DFT results

Sc5C2 (space group I41/a) by r2SCAN => net magnetic moment 0.00 μB per formula unit